Calculated properties

When rhombohedral C$_{12}$H$_{24}$B$_2$F$_8$Na$_5$NdO$_{21}$ (R32) is calculated with r2SCAN+rVV10, the avg. Bader charge (F) is -0.87 e.